r²SCAN+rVV10 gives Ba2Sr2ZrW3O6N6 in R-3m a volume of the conventional unit cell (hexagonal axes, 60 atoms) of 793.8 Å³.

r2SCAN gives Ca$_2$HfTiN$_4$ in P2/m, no. 10 a unit cell volume of 98.24 Å³, a number of formula units Z of 1 and a volume per atom of 12.28 Å³.